r2SCAN gives LaNbRu [P4/nmm] an interband ε$_2$ at 0.5 eV of 38, an interband ε$_2$ at 0.75 eV of 29, an interband ε$_2$ at 1 eV of 23, an interband ε$_2$ at 1.25 eV of 25, an interband ε$_2$ at 1.5 eV of 27 and an interband ε$_2$ at 2 eV of 23.

r²SCAN+rVV10 predicts that C8H18Cl2N2PtS2 [P-1] has a theoretical minimum direct band gap with spin-orbit coupling of 2.79 eV.

r2SCAN gives L12 Pt$_3$Y [No. 221] an intrinsic resistivity at 300 K of 14.0 μΩ cm.

PET-OMAD-S (machine-learned potential) predicts that the (110) surface of Nb2Mo3 [P4/mmm] (9.0 Å film) has a specific surface energy of 2.76 J m-2.